{"compound": "IrNiSn₄", "space_group": "R3̄m", "method": "r2SCAN", "mass per unit volume [g/cm3]": 9.653, "average nearest-neighbour interatomic distance [angstrom]": 2.704, "lattice parameter a [angstrom]": 4.461, "c-axis lattice parameter [angstrom]": 21.73, "average nearest-neighbor distance at the 8-coordinate Ir site [angstrom]": 2.744}
{"compound": "TiRuO4", "space_group": "I41md", "method": "r2SCAN", "mass per unit volume [g/cm3]": 5.59, "energy relative to competing phases [meV/atom]": 44, "cohesive energy [eV atom⁻¹]": 5.94, "DOS at EF [per eV per atom]": 0.08}
{"compound": "ZrNbSi₂", "space_group": "P2₁/m", "method": "r2SCAN", "mass per unit volume [g/cm3]": 6.06, "energy relative to competing phases [meV/atom]": 95, "cohesive energy [eV atom⁻¹]": 6.13, "DOS at EF [per eV per atom]": 0.44}
{"compound": "delafossite LaCuO₂", "space_group": "R3̄m", "method": "r2SCAN+rVV10", "mass per unit volume [g/cm3]": 5.43, "energy relative to competing phases [meV/atom]": 56, "cohesive energy [eV atom⁻¹]": 6.02}
{"compound": "LiAl5As4TeSe", "space_group": "Pmc21", "method": "r2SCAN+rVV10", "mass per unit volume [g/cm3]": 3.76, "cohesive energy [eV atom⁻¹]": 3.89}
{"compound": "YIr2O6", "space_group": "P-31m", "method": "r2SCAN", "mass per unit volume [g/cm3]": 8.43, "energy relative to competing phases [meV/atom]": 70, "cohesive energy [eV atom⁻¹]": 5.59}
{"compound": "PtTeO", "space_group": "P4/mmm", "method": "PBEsol", "mass per unit volume [g/cm3]": 11.03, "average nearest-neighbour interatomic distance [angstrom]": 2.346, "lattice parameter a [angstrom]": 3.093, "c-axis lattice parameter [angstrom]": 5.329, "average nearest-neighbor distance at the 4-coordinate Pt site [angstrom]": 2.187}
{"compound": "K₂Na₂ZnP₂", "space_group": "R3̄m", "method": "r2SCAN", "mass per unit volume [g/cm3]": 2.02, "energy relative to competing phases [meV/atom]": 47, "cohesive energy [eV atom⁻¹]": 2.21}
{"compound": "Ni3Ti5Cl24", "space_group": "C2/m", "method": "r2SCAN+U+rVV10", "mass per unit volume [g/cm3]": 2.76, "energy relative to competing phases [meV/atom]": 49}
{"compound": "KNa₂Sc₂TiSe₆", "space_group": "P3̄m1", "method": "r2SCAN", "mass per unit volume [g/cm3]": 4.12, "cohesive energy [eV atom⁻¹]": 4.27}
{"compound": "CsKLi2Te2", "space_group": "P-3m1", "method": "PBEsol", "mass per unit volume [g/cm3]": 3.800, "average nearest-neighbour interatomic distance [angstrom]": 3.136, "lattice parameter a [angstrom]": 5.009, "c-axis lattice parameter [angstrom]": 8.869, "average nearest-neighbor distance at the 7-coordinate Li site [angstrom]": 3.067}
{"compound": "K₄HfTe₄", "space_group": "P4₂/nmc", "method": "r2SCAN+rVV10", "mass per unit volume [g/cm3]": 3.80, "energy relative to competing phases [meV/atom]": -14, "cohesive energy [eV atom⁻¹]": 3.47}
{"compound": "MnFeIn₂O₆", "space_group": "P31m", "method": "r2SCAN+U", "mass per unit volume [g/cm3]": 6.19}
{"compound": "amorphous PbO/Nb₂O₅-doped TiO₂ (8.5 mol% PbO and 6.4 mol% Nb₂O₅)", "method": "r2SCAN+rVV10", "remark": "a learned potential made the glass", "dens. [g/cm3]": 4.52}
{"compound": "HfZr₂Ni₄Sb₄", "space_group": "I4̄2m", "method": "r2SCAN", "mass per unit volume [g/cm3]": 8.17, "energy relative to competing phases [meV/atom]": 1, "cohesive energy [eV atom⁻¹]": 4.94}
{"compound": "TaNi₂Ru", "space_group": "P4/mmm", "method": "r2SCAN", "mass per unit volume [g/cm3]": 12.9}
{"compound": "V₂AlC MAX phase", "method": "r2SCAN", "mass per unit volume [g/cm3]": 4.95, "energy relative to competing phases [meV/atom]": -43, "cohesive energy [eV atom⁻¹]": 5.73, "DOS at EF [per eV per atom]": 0.59, "observed": "density 4.81 g/cm³ (polycrystal)"}
{"compound": "Mg2RhIrIn2", "space_group": "P42/nnm", "method": "LDA", "mass per unit volume [g/cm3]": 8.13, "energy relative to competing phases [meV/atom]": -5, "DOS at EF [per eV per atom]": 0.30}
{"compound": "a-ZrO₂-TiO₂-Ta₂O₅ (32.6 mol% TiO₂ and 5.3 mol% Ta₂O₅, balance ZrO₂)", "method": "r2SCAN+rVV10", "remark": "a learned potential made the glass", "mass density ρm [g/cm3]": 5.328, "Young's modulus [GPa]": 122.195, "average cation CN": 6.181, "average nearest-neighbor bond length [angstrom]": 2.062, "formation energy [eV atom⁻¹]": -3.476}
{"compound": "amorphous Si67Y33 oxide", "method": "r2SCAN+rVV10", "remark": "a learned potential made the glass", "mass density ρm [g/cm3]": 3.386, "Young's modulus [GPa]": 84.445, "average cation CN": 4.792, "average nearest-neighbor bond length [angstrom]": 1.929, "formation energy [eV atom⁻¹]": -3.255}
{"compound": "Ba₂CaCoFe₂F₁₄", "space_group": "C2/c", "method": "r2SCAN+U", "mass per unit volume [g/cm3]": 4.58, "energy relative to competing phases [meV/atom]": -4}
{"compound": "Ga₄GeP₂Se", "space_group": "I4̄2m", "method": "r2SCAN", "mass per unit volume [g/cm3]": 4.669, "average nearest-neighbour interatomic distance [angstrom]": 2.405, "lattice parameter a [angstrom]": 5.577, "c-axis lattice parameter [angstrom]": 11.26, "average nearest-neighbor distance at the 4-coordinate P site [angstrom]": 2.385}
{"compound": "CaMnN₂", "space_group": "Fdd2", "method": "r2SCAN", "mass per unit volume [g/cm3]": 4.08, "energy relative to competing phases [meV/atom]": 93, "cohesive energy [eV atom⁻¹]": 4.51, "DOS at EF [per eV per atom]": 0.15}
{"compound": "rutile TaO2", "space_group": "P42/mnm", "method": "r2SCAN", "mass per unit volume [g/cm3]": 10.06, "energy relative to competing phases [meV/atom]": 82, "cohesive energy [eV atom⁻¹]": 7.32, "DOS at EF [per eV per atom]": 0.37, "observed": "density 10 g/cm³ (tetragonal, 298 K)"}